| Compound | Symmetry | System | Method | Remark | Result |
|---|---|---|---|---|---|
| BeZnSeTe | Pmm2 | +1% uniaxial strain along [001] | PBEsol | - | E$_{strained}$ − E$_{unstrained}$ 0.371 meV atom⁻¹; uniaxial normal stress (compression negative) 0.638 GPa |
| Si5C3 | I-42m | -1.5% uniaxial strain along [001] | MS-PBEl | - | E$_{strained}$ − E$_{unstrained}$ 2.098 meV atom⁻¹; uniaxial normal stress (compression negative) -3.478 GPa |
| zinc-blende GaSb | F-43m | +6.75% shear strain between [110] and [001] | revTPSS | - | E$_{strained}$ − E$_{unstrained}$ 15.54 meV atom⁻¹; tangential stress 2.523 GPa |
| Cs2CdS2 | Ibam | -0.8% biaxial strain in the (010) plane | PBEsol | - | E$_{strained}$ − E$_{unstrained}$ 0.554 meV atom⁻¹; mean in-plane stress (negative in compression) -0.334 GPa |
| Zr$_{2}$Te | #63 | (010) plane strained biaxially by -3% | MACE-MPA-0 (machine-learned potential) | - | E$_{strained}$ − E$_{unstrained}$ 21.97 meV atom⁻¹; mean in-plane stress (negative in compression) -5.655 GPa |
| 4H-elemental silver | #194 | uniaxially strained by +1.2% along [11$\bar{2}$0] | GFN1-xTB (tight binding) | - | E$_{strained}$ − E$_{unstrained}$ 0.410 meV atom⁻¹; uniaxial normal stress (compression negative) 0.621 GPa |
| NbTaIn$_{2}$O$_{8}$ | #3 | ε$_{biax}$ = +2.4% in the (010) plane, all other strains zero | PBEsol | doubtful | E$_{strained}$ − E$_{unstrained}$ 16.39 meV atom⁻¹ |
| AlGaNP | #156 | uniaxially strained by -2.25% along [11$\bar{2}$0] | r2SCAN | - | E$_{strained}$ − E$_{unstrained}$ 4.215 meV atom⁻¹; uniaxial normal stress (compression negative) -4.157 GPa |
| MoSiGe | #153 | (11$\bar{2}$0) plane strained biaxially by -0.75% | PBEsol | - | E$_{strained}$ − E$_{unstrained}$ 2.395 meV atom⁻¹; mean in-plane stress (negative in compression) -3.591 GPa |
| D0a Pt$_{3}$Nb | - | (001) plane strained biaxially by +0.5% | PET-OMAD-S (machine-learned potential) | - | E$_{strained}$ − E$_{unstrained}$ 0.995 meV atom⁻¹; mean in-plane stress (negative in compression) 2.058 GPa |
| 36H-SiC | P3m1 | +4.5% uniaxial strain along [0001], other dimensions held | r2SCAN+D4 | - | E$_{strained}$ − E$_{unstrained}$ 34.96 meV atom⁻¹; uniaxial normal stress (compression negative) 23.24 GPa |
| InGaAsSb | #156 | (11$\bar{2}$0) plane strained biaxially by +0.75% | PBEsol | - | E$_{strained}$ − E$_{unstrained}$ 1.067 meV atom⁻¹; mean in-plane stress (negative in compression) 0.796 GPa |